Within PBEsol, Ga2MgS3Se (P1) is found to have a lowest q = 0 optical phonon frequency ν_opt (minus sign if imaginary) of 92.88 cm^-1, an average electronic part of the relative permittivity of 5.788 and a mean long-wavelength refractive index of 2.406. CaCuF4 (Cmc21) was studied in HSE06, where its calculated Eg equals 4.80 eV. BeO9P2W (P2/c) was studied in r2SCAN, where its bulk modulus B equals 40 GPa. Within r²SCAN+rVV10, F8Nb2O (P2/c) is found to have an atomic volume of 14.2 Å³ per atom. FeAu3 (P4/mmm) was studied in r2SCAN, where its reflectivity (450 nm) equals 50 %, its reflectivity (550 nm) equals 68 %, its reflectivity (633 nm) equals 72 % and its reflectivity (650 nm) equals 71 %. Al13Mg16 (Cm) was studied in r2SCAN (remark: metallic, and in good metals electrons carry most of the heat), where its K/G equals 2.05, its longitudinal speed of sound equals 6.45 km s⁻¹, its transverse sound velocity equals 3.51 km s⁻¹, its mean sound velocity vm equals 3.91 km s⁻¹, its Debye characteristic temperature equals 433 K and its theoretical minimum κL equals 1.0 W/(m K). Within r²SCAN with HSE06 band edges, F on O's site in Ba2Y(CO3)2F3 (Pbcn) (site 8d at 0.09 0.48 0.89) (remark: further charges may be stable) is found to have a (+1/−1) transition level above the valence band of 3.93 eV and a (+1/−1) transition level below the conduction band of 3.44 eV. CoFe3(PO4)4 (Pm) was studied in r²SCAN+U, where its formation energy equals -2.12 eV/atom. Within r2SCAN, Sm3Os4Ge13 (Pm-3n) is found to have a number of 4p electrons per germanium atom in filled states of 2.6 and an occupied Ge 4p band center relative to the Fermi level of -3.44 eV. Within r2SCAN, Al2La8Ru (C2/m) is found to have an interband ε2 at 0.5 eV of 74, an interband ε2 at 0.75 eV of 56, an interband ε2 at 1 eV of 45, an interband ε2 at 1.25 eV of 38, an interband ε2 at 1.5 eV of 33 and an interband ε2 at 2 eV of 25. CsGdTe3Zn (Cmcm) was studied in r²SCAN+rVV10, where its abs(CQ) for Gd equals 160 MHz, its highest Gd NQR frequency equals 80.6 MHz, its electric field gradient Vzz at Zn equals -2.84 ×10²¹ V/m², its Zn-site field-gradient asymmetry parameter equals 0.47, its abs(CQ) for Zn equals 8.38 MHz and its highest Zn NQR frequency equals 2.42 MHz. R-3c LaAlO3(0001) on P212121 BaSiO3(001) was studied in r²SCAN+rVV10 with HSE06 band edges, where its valence-band edge of LaAlO3 above that of BaSiO3 equals -0.295 eV and its conduction-band edge of LaAlO3 above that of BaSiO3 equals -1.51 eV. Within RPBE, MnNi2 (113) (P4/mmm) is found to have an energy of carbon adsorption with the revised Perdew–Burke–Ernzerhof (RPBE) functional of 2.28 eV. Within r²SCAN+rVV10, Cl6LiTl2Yb (P21/c) is found to have a total magnetic moment per atom of 0.10 μB per atom. Within r2SCAN, Si3C2 (Cm) (-1.6% biaxial strain in the (001) plane) is found to have a unit-cell parameter a of 17.68 angstrom, a unit-cell parameter b of 2.892 angstrom, a c-axis length of 4.721 angstrom, a theoretical density of 3.080 g cm⁻³, a ⟨dNN⟩ of 1.841 angstrom and a shortest Si–neighbor distance in the first coordination shell of 1.827 angstrom. Within r2SCAN, Ge4V3Y2 (P21/c) is found to have a total magnetic moment per atom of 0.00 μB per atom. Within r2SCAN, ordered Hf0.5Zr0.5O2 (I41/a) is found to have a polycrystalline transverse sound velocity of 2.867 km s⁻¹ and a Debye temperature ΘD from the average sound velocity of 429.6 K. Within r²SCAN+rVV10, Br6CsHgTl (P312) is found to have an energy above hull (E_hull) of 61 meV/atom, a cohesive energy (E_coh) of 2.29 eV/atom, a theoretical density of 4.75 g cm⁻³ and a heat of formation with spin-orbit effects included of -0.862 eV/atom. Experimentally, YFeO3 (perovskite, Pnma) has a density of 5.667 g/cm³ (from unit-cell volume). hexagonal yttrium orthoferrite (P63/mmc) was studied in r²SCAN+U, where its energy above hull (E_hull) equals 43 meV/atom and its theoretical density equals 5.07 g cm⁻³. ZrTe5 (zirconium pentatelluride) (Cm) was studied in r²SCAN+rVV10, where its C44 equals 11.5 GPa, its C55 equals 4.6 GPa, its C66 equals 24.8 GPa, its C15 equals 1.0 GPa, its C25 equals 0.0 GPa and its C35 equals 1.0 GPa. CaO8P2Si (C2/m) was studied in HSE06, where its calculated Eg equals 7.49 eV. Bi2Na2O2SSe (P4mm) was studied in PBEsol (remark: doubtful: it includes the strain energy of another functional's geometry), where its formation energy equals -0.93 eV/atom. CrCu2O4Sc (P-3m1) was studied in r²SCAN+U, where its mean Bader effective charge QB of Cu equals 0.59 e, its mean Bader effective charge QB of Sc equals 2.07 e, its mean Bader effective charge QB of Cr equals 1.86 e and its mean Bader effective charge QB of O equals -1.28 e. Within r2SCAN, Cu3Ni3Ti2 (R32) is found to have a minimum nickel–copper bond distance d_min of 2.34 angstrom and a minimum titanium–nickel bond distance d_min of 2.52 angstrom. Within r²SCAN and r²SCAN+rVV10, MgHgCd2S4 (I-42m) (remark: signs depend on the cell's orientation) is found to have a r63^el of -2.32 pm/V and a r41^el of -2.31 pm/V. Within r2SCAN, Nb4Cr2Al3C3 (C2/c) is found to have a number of 2p electrons per carbon atom in filled states of 3.2 and an occupied C 2p band center relative to the Fermi level of -4.61 eV. Within r²SCAN+rVV10, melt-quenched amorphous gallium-germanium-antimony-selenium (13 at.% Ga, 25 at.% Ge, 32 at.% Sb and 30 at.% Se) (remark: a learned potential made the glass; this method failed its lab check; its conductivities tend to be low) is found to have an Allen–Feldman thermal conductivity κAF at 300 K of 0.185 W/(m K) and a thermal diffusivity D at T = 300 K of 0.129 mm²/s. CrIr6Ni (P4/mmm) was studied in r2SCAN, where its electric field gradient Vzz at Cr equals 0.02 ×10²¹ V/m², its electric field gradient Vzz at Ni equals -0.87 ×10²¹ V/m², its Ni-site field-gradient asymmetry parameter equals 0.00, its abs(CQ) for Ni equals 3.41 MHz and its highest Ni NQR frequency equals 1.71 MHz. CrN3Y2 (Immm) was studied in r2SCAN, where its ρλ figure of merit along the worst transport axis equals 435 ×10⁻¹⁶ Ω m². CoNb5Si2 (P-4m2) was studied in MS0, where its calculated Eg equals 0.00 eV. The (01-15) surface of Sb8Se3 (R-3m) was studied in r²SCAN+rVV10, where its E_vac − EF equals 4.35 eV. Within r2SCAN, MgSe8Ti4 (R-3m) is found to have a plasma frequency ωp of 1.89 eV, a r.m.s. Fermi speed of 2.52 ×10⁵ m/s, a ρ0λ product of 37.9 ×10⁻¹⁶ Ω m², a ħω_p,min of 0.80 eV, a maximum Drude plasma frequency of 2.24 eV and a ρλ along the most favorable axis of 27.2 ×10⁻¹⁶ Ω m².